Computed values

| compound | space group | system | theory | Δn at 2000 nm |
|---|---|---|---|---|
| GaTeI | Pnnm, no. 58 | gap: own, wavelength: 2000, thickness: 500 | r2SCAN+rVV10 | 0.234 |